Simulation summary

| formula | space group | theory | remark | result |
|---|---|---|---|---|
| orthorhombic Fe2C | Pnnm | r2SCAN | metallic, and in good metals electrons carry most of the heat | electronic thermal conductivity by Wiedemann Franz at 300 K (PBEsol) 33 W/(m K); bulk over shear modulus 2.22; longitudinal sound speed 7.25 km/s; transverse sound speed 3.84 km/s; mean sound speed 4.30 km/s; Debye temperature 605 K; minimum lattice thermal conductivity 1.9 W/(m K) |
| Co2PdNi4 | R-3m | LDA | - | calculated band gap 0.00 eV |
| amorphous GeTeS (atomic ratio Ge:Te:S = 19:74:7) | - | r²SCAN+rVV10 | a learned potential made the glass | harmonic heat capacity (100 K) 0.177 J/(g K); harmonic heat capacity (150 K) 0.199 J/(g K); harmonic heat capacity (200 K) 0.209 J/(g K); harmonic heat capacity (250 K) 0.215 J/(g K); harmonic heat capacity (300 K) 0.218 J/(g K); harmonic heat capacity (400 K) 0.221 J/(g K) |
| Ni3Ge (110)/Ba2ZrO4 (001) | - | r²SCAN+rVV10 with HSE06 band edges | this method failed a lab check: a barrier's change between two metals on one substrate | electron barrier 1.43 eV; hole barrier 3.18 eV |